DFT-r2SCAN predicts that Mg2RhAl4Ge2 in I4/mmm, tetragonal has a bulk modulus B of 87 GPa.
DFT-PBEsol gives InAl5As4Sb2 in P3m1, trigonal a bulk modulus B of 60 GPa.